Au2Ag7 (space group C2/m) by EAM (force field) → conventional cell volume 305.3 Å³, number of formula units Z 2
GaAl4Sb5 (space group Imm2) by PET-OMAD-S+D3(BJ) (machine-learned potential) → conventional cell volume 561.3 Å³, number of atoms in the cell 20
AgBrCl (space group P2_1/m) by HSE06+D3(BJ) → conventional cell volume 149.9 Å³, number of atoms in the cell 6, volume per atom 24.98 Å³
Mn2CuO6 (space group P-31m) by r2SCAN meta-GGA → conventional cell volume (9 atoms) 83.34 Å³
Cu2NiCoRu2Ti6 (space group I4mm) by PET-OMat-S (machine-learned potential) → conventional cell volume 340.7 Å³, number of atoms in the cell 24, volume per atom 14.20 Å³
Ga2In5AlTe2Se6 (space group Pm) by PET-MAD-S 1.6+D3(BJ) (machine-learned potential) → conventional cell volume 460.1 Å³, number of formula units Z 1, volume per atom 28.76 Å³
GaIr2Hf (space group Fmmm) by r2SCAN+SOC → conventional cell volume 249.0 Å³, number of formula units Z 4
Pt2LaSrP2 (space group P-3m1) by r2SCAN meta-GGA → conventional cell volume (Z = 1) 129.7 Å³
C5H6Cl2GaN (space group P-1) by r2SCAN+rVV10 → conventional cell volume 756.6 Å³, number of atoms in the cell 60, volume per atom 12.61 Å³
rock-salt LaTe (space group Fm-3m) by DFT (PBEsol) → conventional cell volume (Z = 4) 260.8 Å³
MoScN3 (space group Pmc2_1) by r2SCAN+SOC → conventional cell volume 119.0 Å³, number of atoms in the cell 10, volume per atom 11.90 Å³
In7AgMg4 (space group C2/m) by r2SCAN+rVV10 → conventional cell volume (Z = 2) 541.0 Å³
NbVCl6 (space group P-31m) by r2SCAN+rVV10 → conventional cell volume 193.6 Å³, number of formula units Z 1
VTeO3F (space group P2_1/m) by PBE+U → conventional cell volume (12 atoms) 170.6 Å³, volume per atom 14.22 Å³
ordered ZnS0.5Se0.5 (space group R3m) by DFT (PBE) → conventional cell volume (hexagonal axes, 12 atoms) 261.2 Å³
B2S3 (space group Cc) by r2SCAN meta-GGA → conventional cell volume (20 atoms) 282.6 Å³
SnAuBaSb (space group Cmcm) by r2SCAN+rVV10 → conventional cell volume 467.2 Å³, number of atoms in the cell 16, volume per atom 29.20 Å³
NiRhAs (space group F-43m) by AM05 → conventional cell volume 170.0 Å³, number of formula units Z 4
Re2C (space group P6_3/mmc) by r2SCAN meta-GGA → conventional cell volume 69.06 Å³, number of atoms in the cell 6
W3VO8 (space group Pmmm) by DFT (PBEsol) → conventional cell volume (24 atoms) 258.0 Å³
GaInV4C2 (space group P-6m2) by HSE03 → conventional cell volume 98.65 Å³, number of atoms in the cell 8, volume per atom 12.33 Å³
SiNF (space group Pca21) by r2SCAN+D4 → conventional cell volume 136.9 Å³, number of formula units Z 4
Pb3Sr3NaCl13 (space group R3) by r2SCAN meta-GGA → conventional cell volume (hexagonal axes) 1758 Å³, number of formula units Z 3
Bi6Cd4ICl (space group C2) by DFT (PBE) → conventional cell volume 895.1 Å³, number of atoms in the cell 24, volume per atom 37.30 Å³